Computed values

Crystal & Space group & Functional & Product of λ and the phonons' mean square energy in r2SCAN, with any correction for spin-orbit coupling [meV²] & Logarithmic mean energy of the phonons that couple in r2SCAN, with any correction for spin-orbit coupling [meV] \\
\hline
Zr5O2 & C2/c & r²SCAN & 177 & 19.8 \\